Computed values

With HSE06, we obtain for TlBiHg2Br8 (P-1) a calculated monolayer bandgap E_g of 3.36 eV.